DFT results

r²SCAN+rVV10 predicts that ScTeSe4 (space group #12) has a formation energy from the elements of -0.72 eV per atom.

r²SCAN+rVV10 gives AlCdSbTe (space group #160) a formation energy from the elements of -0.36 eV per atom.

r²SCAN+rVV10 predicts that Cs2CuBr2Cl2 (space group Cmce) has a formation energy from the elements of -1.57 eV per atom.

r²SCAN+U predicts that KFe2O6 (space group #2) has a formation energy from the elements of -1.12 eV per atom.

r²SCAN+rVV10 gives Bi3O2Te3 (space group #139) a formation energy from the elements of -0.62 eV per atom.

r²SCAN+U+rVV10 predicts that the rubidium molybdenum chloride RbMo3Cl7 (space group #15) has a formation energy from the elements of -1.11 eV per atom.

DFT-r2SCAN predicts that the tantalum niobium carbide Ta4NbC4 (space group #87) has a formation energy from the elements of -0.70 eV per atom.

r²SCAN+rVV10 gives the thallium calcium neodymium chloride TlCaNdCl6 (space group #163) a formation energy from the elements of -2.37 eV per atom.